Simulation summary

According to PET-MAD-S 1.6 (machine-learned potential), BaHfP2 [R-3m] has a unit-cell volume (hexagonal axes) of 293.7 Å³ and a number of atoms in the cell of 12.